{"compound": "Mo3Ti on amorphous HfO2", "method": "r²SCAN", "remark": "a learned potential made the glass; this method failed a lab check: effective work function on HfO₂", "gate electrode EWF [eV]": 3.79}